r²SCAN+rVV10 predicts that monoclinic Mn1 Se4 Ta1 in P2/m has an energy above the hull (EAH) of 26 meV/atom, an energy of cohesion of 4.56 eV/atom, an electronic density of states at the Fermi level N(E_F) of 0.33 per eV per atom, a bare linear specific-heat coefficient γ_b of 4.74 mJ/(mol K²), a mass per unit volume of 6.77 g/cm3 and a formation energy with SOC of -0.791 eV/atom.
r2SCAN gives monoclinic C3 In3 Nb2 Zr4 in C2/c an energy above the hull (EAH) of 0.0 meV/atom, an energy of cohesion of 6.21 eV/atom, an electronic density of states at the Fermi level N(E_F) of 0.41 per eV per atom, a bare linear specific-heat coefficient γ_b of 11.6 mJ/(mol K²) and a mass per unit volume of 7.40 g/cm3.
r2SCAN predicts that orthorhombic La3 Mg4 Ni4 in Immm has an energy above the hull (EAH) of 53 meV/atom, an energy of cohesion of 3.56 eV/atom, an electronic density of states at the Fermi level N(E_F) of 0.56 per eV per atom, a bare linear specific-heat coefficient γ_b of 14.6 mJ/(mol K²) and a mass per unit volume of 5.38 g/cm3.
r2SCAN gives monoclinic Al4 Ga3 Ti2 in C2/m an energy above the hull (EAH) of 84 meV/atom, an energy of cohesion of 3.89 eV/atom, an electronic density of states at the Fermi level N(E_F) of 0.40 per eV per atom, a bare linear specific-heat coefficient γ_b of 8.37 mJ/(mol K²) and a mass per unit volume of 4.84 g/cm3.
r2SCAN gives tetragonal Cr1 Rh6 W1 in P4/mmm an energy above the hull (EAH) of 8 meV/atom, an energy of cohesion of 5.72 eV/atom, an electronic density of states at the Fermi level N(E_F) of 0.80 per eV per atom, a bare linear specific-heat coefficient γ_b of 15.12 mJ/(mol K²), a mass per unit volume of 12.79 g/cm3 and a formation energy with SOC of -0.204 eV/atom.
r2SCAN gives triclinic Ir2 Ni5 W2 in P-1 an energy above the hull (EAH) of 116 meV/atom, an energy of cohesion of 6.01 eV/atom, an electronic density of states at the Fermi level N(E_F) of 0.80 per eV per atom, a bare linear specific-heat coefficient γ_b of 16.92 mJ/(mol K²), a mass per unit volume of 15.4 g/cm3 and a formation energy with SOC of -0.074 eV/atom.
r2SCAN predicts that orthorhombic Co1 Ir1 Zn6 in Pmm2 has an energy above the hull (EAH) of 66 meV/atom, an energy of cohesion of 2.71 eV/atom, an electronic density of states at the Fermi level N(E_F) of 0.36 per eV per atom, a bare linear specific-heat coefficient γ_b of 6.88 mJ/(mol K²), a mass per unit volume of 10.11 g/cm3 and a formation energy with SOC of -0.119 eV/atom.
r2SCAN predicts that tetragonal Nb4 Ta4 Ti1 in I4/mmm has an energy above the hull (EAH) of 26 meV/atom, an energy of cohesion of 6.89 eV/atom, an electronic density of states at the Fermi level N(E_F) of 1.32 per eV per atom, a bare linear specific-heat coefficient γ_b of 28.08 mJ/(mol K²), a mass per unit volume of 11.77 g/cm3 and a formation energy with SOC of 0.016 eV/atom.